Calculated properties

r2SCAN run on intermetallic LaCuGa in No. 194 finished: reflectance at 450 nm = 41 %, reflectance at 550 nm = 40 %, reflectance at 633 nm = 53 %, reflectance at 650 nm = 57 %
r2SCAN run on intermetallic LaYPt2Ga2 in No. 164 finished: reflectance at 450 nm = 36 %, reflectance at 550 nm = 43 %, reflectance at 633 nm = 54 %, reflectance at 650 nm = 56 %
r2SCAN run on MgIrSi in Pnma finished: reflectance at 450 nm = 40 %, reflectance at 550 nm = 49 %, reflectance at 633 nm = 51 %, reflectance at 650 nm = 50 %
r2SCAN run on cerium nickel boride (CeNiB4) in No. 139 finished: reflectance at 450 nm = 46 %, reflectance at 550 nm = 47 %, reflectance at 633 nm = 52 %, reflectance at 650 nm = 53 %
r2SCAN run on intermetallic Y3Mg4Pt4 in No. 71 finished: reflectance at 450 nm = 52 %, reflectance at 550 nm = 63 %, reflectance at 633 nm = 66 %, reflectance at 650 nm = 66 %
r2SCAN+rVV10 run on intermetallic SrAgBi2 in No. 129 finished: reflectance at 450 nm = 29 %, reflectance at 550 nm = 28 %, reflectance at 633 nm = 62 %, reflectance at 650 nm = 64 %
r2SCAN run on intermetallic Ti4NbMn in No. 12 finished: reflectance at 450 nm = 59 %, reflectance at 550 nm = 57 %, reflectance at 633 nm = 57 %, reflectance at 650 nm = 57 %
r2SCAN run on copper nickel selenide (CuNiSe4) in No. 12 finished: reflectance at 450 nm = 62 %, reflectance at 550 nm = 70 %, reflectance at 633 nm = 71 %, reflectance at 650 nm = 71 %
r2SCAN run on zirconium palladium phosphide (Zr6PdP2) in No. 189 finished: reflectance at 450 nm = 53 %, reflectance at 550 nm = 58 %, reflectance at 633 nm = 56 %, reflectance at 650 nm = 58 %
r2SCAN run on calcium silver silicide (CaAg2Si2) in No. 129 finished: reflectance at 450 nm = 38 %, reflectance at 550 nm = 52 %, reflectance at 633 nm = 67 %, reflectance at 650 nm = 68 %
r2SCAN run on Pd15Zn4Sb in P4/mmm finished: reflectance at 450 nm = 61 %, reflectance at 550 nm = 62 %, reflectance at 633 nm = 62 %, reflectance at 650 nm = 63 %
r2SCAN run on YbMo6S8 in R-3 finished: reflectance at 450 nm = 39 %, reflectance at 550 nm = 47 %, reflectance at 633 nm = 44 %, reflectance at 650 nm = 43 %
r2SCAN run on intermetallic Rh3In in No. 139 finished: reflectance at 450 nm = 67 %, reflectance at 550 nm = 68 %, reflectance at 633 nm = 67 %, reflectance at 650 nm = 67 %
r2SCAN+rVV10 run on Y4SbTe3 in I4/mmm finished: reflectance at 450 nm = 25 %, reflectance at 550 nm = 19 %, reflectance at 633 nm = 14 %, reflectance at 650 nm = 14 %
r2SCAN run on Ag2Ta3TeS6 in No. 38 finished: reflectance at 450 nm = 37 %, reflectance at 550 nm = 33 %, reflectance at 633 nm = 35 %, reflectance at 650 nm = 36 %
r2SCAN run on Hf2TlC in P63/mmc finished: reflectance at 450 nm = 48 %, reflectance at 550 nm = 53 %, reflectance at 633 nm = 52 %, reflectance at 650 nm = 52 %
r2SCAN run on MoCrMn4 in F-43m finished: reflectance at 450 nm = 57 %, reflectance at 550 nm = 57 %, reflectance at 633 nm = 57 %, reflectance at 650 nm = 57 %
r2SCAN run on intermetallic BaPtSn2 in No. 166 finished: reflectance at 450 nm = 37 %, reflectance at 550 nm = 37 %, reflectance at 633 nm = 41 %, reflectance at 650 nm = 41 %
r2SCAN run on sodium silicide (NaSi6) in No. 63 finished: reflectance at 450 nm = 42 %, reflectance at 550 nm = 33 %, reflectance at 633 nm = 28 %, reflectance at 650 nm = 28 %
r2SCAN run on intermetallic Ta5Ga13 in No. 65 finished: reflectance at 450 nm = 52 %, reflectance at 550 nm = 49 %, reflectance at 633 nm = 49 %, reflectance at 650 nm = 49 %
r2SCAN run on NbMnCoRu in F-43m finished: reflectance at 450 nm = 62 %, reflectance at 550 nm = 55 %, reflectance at 633 nm = 57 %, reflectance at 650 nm = 58 %
r2SCAN run on intermetallic Mg2IrSn2 in No. 12 finished: reflectance at 450 nm = 47 %, reflectance at 550 nm = 46 %, reflectance at 633 nm = 51 %, reflectance at 650 nm = 52 %
r2SCAN run on AgPdSe4 in P2/c finished: reflectance at 450 nm = 44 %, reflectance at 550 nm = 43 %, reflectance at 633 nm = 42 %, reflectance at 650 nm = 42 %
r2SCAN run on intermetallic Sr4Rh9Ga5 in No. 166 finished: reflectance at 450 nm = 55 %, reflectance at 550 nm = 60 %, reflectance at 633 nm = 58 %, reflectance at 650 nm = 58 %
r2SCAN run on lanthanum iridium indium germanide (La2Ir4InGe3) in No. 115 finished: reflectance at 450 nm = 44 %, reflectance at 550 nm = 50 %, reflectance at 633 nm = 49 %, reflectance at 650 nm = 49 %
r2SCAN run on LaMg2InSn in Cmcm finished: reflectance at 450 nm = 59 %, reflectance at 550 nm = 63 %, reflectance at 633 nm = 65 %, reflectance at 650 nm = 65 %
r2SCAN run on intermetallic LaSn5 in No. 71 finished: reflectance at 450 nm = 69 %, reflectance at 550 nm = 67 %, reflectance at 633 nm = 71 %, reflectance at 650 nm = 71 %
r2SCAN+rVV10 run on rubidium manganese selenide (RbMnSe2) in No. 119 finished: reflectance at 450 nm = 16 %, reflectance at 550 nm = 9 %, reflectance at 633 nm = 5 %, reflectance at 650 nm = 6 %
r2SCAN run on scandium zirconium nitride (ScZr2N3) in No. 164 finished: reflectance at 450 nm = 12 %, reflectance at 550 nm = 82 %, reflectance at 633 nm = 88 %, reflectance at 650 nm = 88 %
r2SCAN run on half-Heusler ZrCoSn finished: reflectance at 450 nm = 47 %, reflectance at 550 nm = 47 %, reflectance at 633 nm = 46 %, reflectance at 650 nm = 47 %
r2SCAN run on intermetallic MgHf2In3 in No. 65 finished: reflectance at 450 nm = 58 %, reflectance at 550 nm = 53 %, reflectance at 633 nm = 52 %, reflectance at 650 nm = 52 %
r2SCAN run on intermetallic La8PtGa2 in No. 12 finished: reflectance at 450 nm = 63 %, reflectance at 550 nm = 65 %, reflectance at 633 nm = 64 %, reflectance at 650 nm = 64 %